Computed values

the Bethe-Salpeter equation (on r²SCAN's bands, from G0W0's gap) predicts that Na<sub>3</sub>POS<sub>3</sub> in Cmc2<sub>1</sub>, #36 (gap: G0W0) has a computed energy of the lowest optically active exciton (with E<sub>g</sub> from G0W0) of 4.43 eV.

the Bethe-Salpeter equation (on r²SCAN's bands, from G0W0's gap) predicts that brucite MgO<sub>2</sub>H<sub>2</sub> has a computed energy of the lowest optically active exciton (with E<sub>g</sub> from G0W0) of 7.45 eV.